Calculated properties

[DFT (r2SCAN)] InGaO3 (space group R3c), biaxially strained by +1.5% in the (0001) plane: (0001) out-of-plane strain = -1.228 %
[DFT (r2SCAN)] Pb3SnS4 (space group R-3m), biaxially strained by -1.2% in the (0001) plane: (0001) out-of-plane strain = 1.227 %
[DFT (r2SCAN)] Hf2GeN (space group P63/mmc), biaxially strained by +2.4% in the (0001) plane: (0001) out-of-plane strain = -2.364 %
[rev-vdW-DF2] platinum disulfide (space group R-3m), biaxially strained by -1.2% in the (0001) plane: (0001) out-of-plane strain = 1.866 %
[DFT (PBEsol)] 4H-ZnS (space group P63mc), +3.6% biaxial strain in the (0001) plane: (0001) out-of-plane strain = -2.165 %